Simulation summary

Cu2GeTe2Se (Imm2) / r2SCAN / conventional cell volume (12 atoms): 300.2 Å³
FeNbSb half-Heusler / r2SCAN / conventional cell volume: 207.8 Å³ / number of formula units Z: 4
Sn₂ScGe (Cmcm) / r2SCAN / conventional cell volume (Z = 4): 374.7 Å³
Al₅AuRu₄ (P4/mmm) / r2SCAN / conventional cell volume: 137.4 Å³ / number of formula units Z: 1 / volume per atom: 13.74 Å³
K5NaSe3 (P-62m) / PET-OMAD-S (machine-learned potential) / conventional cell volume: 319.3 Å³ / number of formula units Z: 1 / volume per atom: 35.48 Å³
SnHf₃O₈ (P4/mmm) / PBE / conventional cell volume: 133.1 Å³ / number of formula units Z: 1
Ta₆CN₂ (P312) / PBEsol / conventional cell volume: 119.1 Å³ / number of atoms in the cell: 9
natroxalate (NaCO₂) / PBE / conventional cell volume: 199.4 Å³ / number of atoms in the cell: 16
cubic perovskite FeSrO₃ / r2SCAN / conventional cell volume (5 atoms): 56.36 Å³
ZnRu₂La₂ (Immm) / r2SCAN+rVV10 / conventional cell volume (Z = 2): 210.7 Å³
CoMgSi (P4/nmm) / r2SCAN / conventional cell volume: 86.70 Å³ / number of atoms in the cell: 6 / volume per atom: 14.45 Å³
TiLi₂K₂Se₄ (C222) / PBEsol / conventional cell volume (Z = 2): 472.9 Å³
ZrPbO₃ (Pm3̄m) / LDA (remark: doubtful) / conventional cell volume (5 atoms): 69.32 Å³
Cd₄P₂I₃ (Pbca) / PBE+D3 / conventional cell volume: 2058 Å³ / number of formula units Z: 8
Ru₂TiHf₇ (P1) / r2SCAN / conventional cell volume: 194.4 Å³ / number of formula units Z: 1
GaAgS₂ (P3m1) / PET-OMat-S (machine-learned potential) / conventional cell volume (Z = 1): 77.82 Å³
Th₂Rb₃CsTe₆ (C2/m) / r2SCAN+rVV10 / conventional cell volume: 1026 Å³ / number of formula units Z: 2 / volume per atom: 42.73 Å³
Mn2(SO4)3 (P1) / r2SCAN+U / conventional cell volume (34 atoms): 436.2 Å³
CdZn₃Mg₂Se₄Te₂ (Cm) / r2SCAN / conventional cell volume: 643.2 Å³ / number of atoms in the cell: 24 / volume per atom: 26.80 Å³
Au₄Hf (Fmmm) / SOGGA / conventional cell volume (Z = 4): 348.4 Å³
NiPtIr₂Fe₄ (C2/m) / PBE / conventional cell volume: 207.4 Å³ / number of formula units Z: 2
Zn₂Li₂RbCsO₄ (C222) / r2SCAN / conventional cell volume (20 atoms): 292.4 Å³ / volume per atom: 14.62 Å³
AlCrGe (Fdd2) / PBE / conventional cell volume (Z = 8): 334.1 Å³
Al₃PAs₂ (P3m1) / MACE-MPA-0 (machine-learned potential) / conventional cell volume (6 atoms): 134.5 Å³
pavonite (Bi₃AgS₅) / r2SCAN / conventional cell volume (Z = 4): 900.6 Å³
TiP (P6₃/mmc) / r2SCAN+SOC / conventional cell volume: 123.7 Å³ / number of formula units Z: 4
InTe (Fmm2) / rev-vdW-DF2 / conventional cell volume (16 atoms): 586.2 Å³
PuNpSc₂O₈ (Cmmm) / r2SCAN / conventional cell volume (24 atoms): 319.4 Å³
Lu₂SrO₄ (Cmcm) / r2SCAN+U / conventional cell volume (Z = 4): 394.2 Å³
Ge₃Si₂ (R3̄m) / r2SCAN+SOC / conventional cell volume (hexagonal axes): 648.2 Å³ / number of formula units Z: 6
MgSiP2 (Pna21) / MACE-MPA-0 (machine-learned potential) / conventional cell volume (Z = 4): 338.9 Å³
CdZnSe₂ (P4̄m2) / PBEsol / conventional cell volume: 200.4 Å³ / number of atoms in the cell: 8 / volume per atom: 25.05 Å³